With DFT (r2SCAN), we obtain for the (110) surface of MgAl₆SiAs₈ (P4̄2m) a surface energy per unit area of 0.83 J/m². With MACE-MPA-0 (machine-learned potential), we obtain for the (010) surface of Cu₇Zn₂Ga₂ (Imm2) (d_slab = 10.8 Å) a surface energy per unit area of 1.10 J/m². Calculations on the (102) surface of Cs₃RbPtTe (Pmn2₁) with r2SCAN+rVV10 yield a surface energy per unit area of 0.33 J/m². Calculations on the (001) surface of ThMn₄Al₈ (I4/mmm) with DFT (r2SCAN) yield a surface energy per unit area of 1.66 J/m². With DFT (r2SCAN), we obtain for the (110) surface of HgZn3S4 (Pmn21) a surface energy per unit area of 0.40 J/m². With r2SCAN+rVV10, we obtain for the (001) surface of Bi₂B₆O₉ (C2) a surface energy per unit area of 0.12 J/m². Calculations on the (303̄1) surface of Sc₆Te₂Se (P6̄2m) with DFT (r2SCAN) yield a surface energy per unit area of 1.11 J/m². Calculations on the (101̄4) surface of Sc₃Zr₂N₄ (R3̄m) with DFT (r2SCAN) yield a surface energy per unit area of 1.88 J/m². Calculations on the (001) surface of Tm₂Mo₃Si₄ (P2₁/c) (terminated by a half layer of Mo over Tm) with DFT (r2SCAN) yield a surface energy per unit area of 2.28 J/m². Calculations on the (110) surface of BaSiSb2 (I-42d) with r2SCAN+rVV10 yield a surface energy per unit area of 0.51 J/m². Calculations on the (112̄2) surface of Ho₂RuIr₃ (P6₃/mmc) with DFT (r2SCAN) yield a surface energy per unit area of 2.17 J/m². Calculations on the (010) surface of CoCu₄Al₅ (C2/m) (d_slab = 4.0 Å) with DFT (PBEsol) yield a surface energy per unit area of 1.62 J/m². Calculations on the (110) surface of Fe₅B₃ (I4/mcm) with DFT (r2SCAN) yield a surface energy per unit area of 2.83 J/m². Calculations on the (32̄1̄2) surface of MgTi₆Ru₇ (R3̄) with DFT (r2SCAN) yield a surface energy per unit area of 2.68 J/m². With hybrid DFT (HSE06), we obtain for the (110) surface of MnFe₃Co (Imm2) (d_slab = 4.0 Å) (remark: doubtful: it includes the strain energy of another functional's geometry) a surface energy per unit area of 1.67 J/m². Calculations on the (100) surface of Ni₅GaAs (P4/mmm) (non-spin-polarized) with DFT (r2SCAN) yield a surface energy per unit area of 1.89 J/m². With DFT (r2SCAN), we obtain for the (103) surface of TmCo₂Ge₂ (I4/mmm) a surface energy per unit area of 1.29 J/m². With r2SCAN+U, we obtain for the (101) surface of Mg₂NiO₃ (Immm) (terminated by MgO over NiO) a surface energy per unit area of 1.76 J/m². Calculations on the (0001) surface of MgPtO₃ (R3̄) with DFT (r2SCAN) yield a surface energy per unit area of 0.95 J/m². With MS-B86bl, we obtain for the (100) surface of LaIr₂Al₂ (P4/nmm) (d_slab = 10.7 Å) (remark: doubtful: it includes the strain energy of another functional's geometry) a surface energy per unit area of 1.63 J/m². Calculations on the (112̄0) surface of LiNbO3-type lithium tantalate with DFT (r2SCAN) (remark: perhaps lowered by a distortion) yield a surface energy per unit area of 1.44 J/m². Calculations on the (011) surface of Be₈Ge₈BiP₁₅ (P1) with DFT (r2SCAN) yield a surface energy per unit area of 1.07 J/m². With r2SCAN+rVV10, we obtain for the (210) surface of InSn₃Te₄ (P4/mmm) a surface energy per unit area of 0.38 J/m². Calculations on the (023) surface of Nb₄GaC₂ (Cmcm) with DFT (r2SCAN) yield a surface energy per unit area of 2.40 J/m². With r2SCAN-L, we obtain for the (110) surface of half-Heusler ZrNiGe (F4̄3m) (d_slab = 6.2 Å) (remark: doubtful: it includes the strain energy of another functional's geometry) a surface energy per unit area of 2.12 J/m². With DFT (r2SCAN), we obtain for the (001) surface of Zr₃Ni₂Si₃ (Pnma) (non-spin-polarized) a surface energy per unit area of 1.77 J/m². With DFT (r2SCAN), we obtain for the (331) surface of fluorite-type platinum dialuminide (Fm3̄m) a surface energy per unit area of 1.49 J/m². With DFT (r2SCAN), we obtain for the (101̄) surface of Ba₂Yb(BO₃)₂Cl (P2₁/m) (terminated by Ba (out of BaO) over O, O (out of BaO) and B) a surface energy per unit area of 0.70 J/m². With optB88-vdW, we obtain for the (100) surface of SrRhGa (P4/nmm) (4.4 Å film) (remark: doubtful: it includes the strain energy of another functional's geometry) a surface energy per unit area of 1.05 J/m². With DFT (r2SCAN), we obtain for the (011) surface of Zr₆AgAu₂ (Fmmm) a surface energy per unit area of 1.78 J/m². Calculations on the (101̄4) surface of CaZnO₂ (R3̄m) with DFT (r2SCAN) yield a surface energy per unit area of 0.64 J/m². With DFT (r2SCAN), we obtain for the (021) surface of strontium lanthanum gallate (Cmcm) a surface energy per unit area of 1.18 J/m².